Computed values

r2SCAN+rVV10 with HSE06 band edges predicts that a Zn antisite on the Tm site (Zn_{Tm}) in CsTmZnSe₃ (space group Cmcm) has an emission width at 300 K (electron capture at charge 0) of 0.49 eV.